compound & space group & method & result \\
\hline
C22H10Cl4N2 & P-1 & r2SCAN+rVV10 & average Bader volume of C 9.8 Å3; average Bader volume of H 6.9 Å3; average Bader volume of N 24.9 Å3; average Bader volume of Cl 29.0 Å3 \\
Rh3P2 & P-4m2 & r2SCAN & average Bader volume of Rh 14.6 Å3; average Bader volume of P 12.9 Å3 \\